Computed values

With r²SCAN+rVV10, we obtain for the La2Sn2O7(100)/CaO(100) interface a shortest distance across of 1.96 Å.
Calculations on MnPdAuAl (space group F-43m) with r2SCAN yield an absorption of a small sphere in water (400 to 700 nm) of 32 μm²/μm³ and an absorption of a small sphere in water (700 to 1350 nm) of 2.8 μm²/μm³.
Calculations on Ba12SrAu7(11-20) surface (space group R-3) with r2SCAN yield a surface energy of 0.38 J/m2.
Calculations on Nb4Re2N (space group Fd-3m) with G0W0 from r²SCAN yield a lifetime of electrons at 2 eV by G0W0 of 6.5 fs, an inelastic mean free path of electrons at 2 eV by G0W0 of 1.3 nm, an inelastic mean free path of electrons at 5 eV by G0W0 of 0.4 nm, a lifetime of holes at 2 eV by G0W0 of 7.9 fs and an inelastic mean free path of holes at 2 eV by G0W0 of 1.4 nm.
With r2SCAN, we obtain for Hf4CuSi4 on SiGe(001) an interface energy of 0.00 J/m².
Calculations on CuMnIn4S8 (space group R3m) (evaluated at temperature T = 300 K) with r2SCAN yield a cubic forces at classical thermal displacements percent of harmonic of 20, a four phonon percent of heat carrying phonons scattering of 7 and a tunnelling percent of conductivity of 7.
Calculations on niobium(V) oxytriiodide (NbOI3) (space group C2) with HSE06+SOC yield a undoped Seebeck coefficient (900 K) of 633 μV/K.
Calculations on the (001) surface of MgCdGe2P4 (space group I-4) (ending in half a plane of P over MgGe, from the bulk band edges) with r2SCAN yield a surface electron affinity of 3.85 eV.